We ran r2SCAN+U on K2WBr6 (#87) and found that its net magnetic moment per f.u. is 0.00 μB.

We ran DFT (PBEsol) on In2Ta3HSe6 (#193) and found that its magnetic moment is 0.00 μB per formula unit.

When Mn2Pt3Au3 (#47) is calculated with HISS (remark: another spin order may be lower), the total spin moment per formula unit is 9.67 μB.

We ran DFT (r2SCAN) on La2AlI3 (#164) (remark: the magnetic order is undecided) and found that its net moment per formula unit is 0.21 μB.

When Ba3Ag4Al4 (I-43m) is calculated with DFT (r2SCAN), the net moment is 0.79 μB/formula unit.

We ran r2SCAN+U on PdV2O6 (#15) and found that its net magnetic moment per f.u. is 0.00 μB.

We ran DFT (r2SCAN) on Mg5Pd (#189) and found that its net moment per formula unit is 0.00 μB.

When Na3LiBi2 (#150) is calculated with DFT (r2SCAN), the total spin moment is 0.00 μB per formula unit.

We ran DFT (PBE) on MnCoAl2 (#123) and found that its total moment μ_tot is 2.19 μB per formula unit.

When B2 MnPd is calculated with PBEsol+SOC (remark: not the ground state), the net moment per formula unit is 4.41 μB.

When LiCa2ICl4 (#2) is calculated with DFT (r2SCAN), the magnetic moment is 0.00 μB per formula unit.

We ran DFT (r2SCAN) on 211 MAX phase Ta2AlC and found that its total spin moment is 0.00 μB/formula unit.

We ran r2SCAN+U on NaBi2FeO6 (#146) and found that its net magnetic moment is 0.00 μB per formula unit.

When Rb3O (P63/mcm) is calculated with DFT (r2SCAN), the total spin moment is 0.00 μB/formula unit.

When Rb2SiSeS2 (#12) is calculated with r2SCAN+rVV10, the magnetic moment is 0.00 μB per formula unit.

We ran DFT (r2SCAN) on Tm2B31C4 (#164) (remark: 4f moments left out) and found that its net magnetic moment is 0.00 μB/formula unit.

We ran PBEsol+SOC on La2Co4Sb3As (#38) (remark: another spin order may be lower) and found that its net moment is 3.39 μB/formula unit.

We ran r2SCAN+U on Mn6In2O9 (#162) and found that its magnetic moment is 0.00 μB/formula unit.

We ran r2SCAN+U on KTiF4 (#63) and found that its total magnetic moment is 0.00 μB/formula unit.

We ran DFT (r2SCAN) on Sr2Ga3Sn (#69) and found that its total magnetic moment per formula unit is 0.00 μB.

When NiPd2Co (#139) is calculated with DFT (PBEsol), the magnetic moment is 3.23 μB/formula unit.

We ran hybrid DFT (HSE06) on TiFe4In (#216) (remark: doubtful) and found that its net moment is 9.48 μB/formula unit.

When YMnPd2Sb2 (P-4m2) is calculated with DFT (PBE), the net magnetic moment per f.u. is 4.18 μB.

When KCu3O4 (#123) is calculated with r2SCAN+U, the total magnetic moment per formula unit is 0.00 μB.